{"compound": "IrSi2", "space_group": "Fm-3m", "method": "BLYP", "unit cell volume (Z = 4) [Å³]": 198.0}
{"compound": "Ni2Pd", "space_group": "Fd-3m, cubic", "method": "r2SCAN meta-GGA", "volume of the conventional unit cell (24 atoms) [Å³]": 290.6}
{"compound": "IrCuAl4", "space_group": "C2/m", "method": "MACE-MPA-0 (machine-learned potential)", "unit cell volume [Å³]": 170.6, "number of atoms in the cell": 12, "volume per atom [Å³]": 14.21}
{"compound": "cubic Laves phase HfCo2", "method": "MS2", "unit cell volume [Å³]": 321.6, "number of formula units Z": 8, "volume per atom [Å³]": 13.40}
{"compound": "C18H8N4O2", "space_group": "C2/m, monoclinic", "method": "r²SCAN+D3(BJ)-ATM", "volume of the unit cell (64 atoms) [Å³]": 619.3, "volume per atom [Å³]": 9.677}
{"compound": "ScTi3Co2Ni6", "space_group": "Cm, monoclinic", "method": "GGA-PBEsol", "conventional cell volume [Å³]": 294.7, "number of atoms in the cell": 24}
{"compound": "CuSi2P3", "space_group": "P3m1, trigonal", "method": "PET-MAD-S 1.6 (machine-learned potential)", "cell volume (6 atoms) [Å³]": 107.0}
{"compound": "CuKrI", "space_group": "P4/nmm, tetragonal", "method": "r²SCAN+D4", "unit cell volume (Z = 2) [Å³]": 201.6, "volume per atom [Å³]": 33.60}